Calculated properties

- trigonal TiV2I6 (P-3m1): r²SCAN+U+rVV10 unit cell volume (9 atoms) 297.9 Å³
- rhombohedral CuNO3 (R-3c): SevenNet-l3i5 (machine-learned potential) unit cell volume (hexagonal axes) 314.5 Å³, number of atoms in the cell 30
- monoclinic Sr3N2 (C2/m): r2SCAN unit cell volume 641.6 Å³, number of formula units Z 6, volume per atom 21.39 Å³
- In3AsS3 (Cm): AM05 unit cell volume (Z = 2) 398.4 Å³
- Zr5TiRh6 (C2/m): r2SCAN unit cell volume 420.5 Å³, number of atoms in the cell 24
- orthorhombic BaSrTiO4 (Pnma): r2SCAN unit cell volume (Z = 4) 404.0 Å³
- orthorhombic Yb3SiO (Pnma): r2SCAN unit cell volume 401.0 Å³, number of atoms in the cell 20
- tetragonal Pb2CuZnO4 (P4/mmm): MACE-MPA-0 (machine-learned potential) unit cell volume 130.3 Å³, number of atoms in the cell 8
- Hg2SeTe (R3m): PET-MAD-S 1.6+D3(BJ) (machine-learned potential) unit cell volume (hexagonal axes) 384.5 Å³, number of formula units Z 3
- rhombohedral Sn3Cu2AgS8 (R-3m): PET-OMat-S (machine-learned potential) unit cell volume (hexagonal axes) 933.2 Å³, number of atoms in the cell 42
- B2 ScCd: PBEsol unit cell volume 42.44 Å³, number of formula units Z 1
- monoclinic Ti3VMoC5 (Cm): PBEsol unit cell volume 193.2 Å³, number of atoms in the cell 20, volume per atom 9.659 Å³
- tetragonal RuRh8 (I4/mmm): PBEsol unit cell volume 242.5 Å³, number of formula units Z 2
- FeAl (Pm-3m): rSCAN unit cell volume 23.30 Å³, number of atoms in the cell 2, volume per atom 11.65 Å³
- cubic double perovskite Ba2YbTaO6: r²SCAN+D3 unit cell volume (40 atoms) 587.6 Å³
- B2 BePd (Pm-3m): PBE unit cell volume 22.64 Å³, number of formula units Z 1